Simulation summary

Q: What does r2SCAN give for Zr3GaO [Cmcm]?
A: The conventional cell volume (20 atoms) is 339.0 Å³.

Task: estimate the r2SCAN result for CeYZn2As2O2 [P4mm].
Answer: cell volume (8 atoms) 142.6 Å³

Task: estimate the r2SCAN result for LaBiHf2O7 [P3121].
Answer: conventional cell volume (66 atoms) 951.1 Å³ and volume per atom 14.41 Å³

Q: What does PBEsol give for ZrMo2SiC4 [P3m1]?
A: The volume of the conventional unit cell (Z = 1) is 101.4 Å³ and the volume per atom is 12.67 Å³.

Q: What does vdW-DF3-opt1 give for Ti2Nb4C3 [P-3m1]?
A: The unit cell volume (9 atoms) is 121.5 Å³.

Task: estimate the r2SCAN+D4 result for C2H5SBr [P2_1].
Answer: cell volume (18 atoms) 225.2 Å³ and volume per atom 12.51 Å³

Q: What does r2SCAN0 give for NaSmP2S6 [P21/c]?
A: The conventional cell volume is 886.8 Å³ and the number of formula units Z is 4.

Task: estimate the PBE+D3 result for In2Ga3Sb5 [C2].
Answer: unit-cell volume 643.8 Å³ and number of atoms in the cell 20

Q: What does r2SCAN give for CdZn2Se2Te [Cmc2_1]?
A: The volume of the conventional unit cell is 634.6 Å³ and the number of formula units Z is 4.

Task: estimate the r2SCAN+rVV10 result for MgHf2Au3 [P4/mmm].
Answer: volume of the conventional unit cell (Z = 1) 110.4 Å³

Q: What does PBEsol give for Fe12ZnInGe2 [I4/mmm]?
A: The volume of the conventional unit cell is 383.3 Å³ and the number of formula units Z is 2.

Q: What does r2SCAN give for FeSi [C2/m]?
A: The volume of the unit cell (16 atoms) is 195.8 Å³.

Q: What does r2SCAN give for CaMgAu2 [Fm-3m]?
A: The unit cell volume is 331.4 Å³, the number of formula units Z is 4 and the volume per atom is 20.71 Å³.

Task: estimate the r2SCAN result for Gd2Au2In [P4/mbm].
Answer: volume of the unit cell (10 atoms) 240.1 Å³

Task: estimate the HSE06 result for MgZn2HgS4 [I-4].
Answer: volume of the unit cell (16 atoms) 351.7 Å³ and volume per atom 21.98 Å³

Q: What does revTPSS give for rhombohedral Cs4PbBr6?
A: The volume of the unit cell (hexagonal axes, Z = 6) is 2942 Å³ and the volume per atom is 44.57 Å³.

Task: estimate the r2SCAN result for MAX-phase Ti2CGe.
Answer: cell volume 106.6 Å³ and number of formula units Z 2

Task: estimate the LDA result for Li2CdSi [Fm-3m].
Answer: cell volume V 235.3 Å³ and number of atoms in the cell 16

Q: What does PBE0 give for NdAsO4 [P2_1/c]?
A: The volume of the unit cell is 319.7 Å³ and the number of formula units Z is 4.

Task: estimate the PBEsol result for SrMg2As2 [I4/mmm].
Answer: unit cell volume (10 atoms) 238.2 Å³ and volume per atom 23.82 Å³

Task: estimate the PET-OMat-S (machine-learned potential) result for Ga4PBiSb2 [I-4].
Answer: unit cell volume 452.1 Å³ and number of formula units Z 2

Task: estimate the r2SCAN+D3(BJ) result for thiourea phase I (CH4N2S).
Answer: unit cell volume 338.1 Å³ and number of formula units Z 4

Task: estimate the r2SCAN result for Sr7Ca3 [P-1].
Answer: unit cell volume 523.3 Å³ and number of atoms in the cell 10

Task: estimate the PBEsol result for AlB3N3P [Cm].
Answer: unit-cell volume 158.0 Å³ and number of formula units Z 2